Computed values

Compound, Symmetry, Functional, R2SCAN gap with the coupling [eV]
Sc2NiPtSb2, "Pm, monoclinic", r²SCAN with spin–orbit coupling, 0.13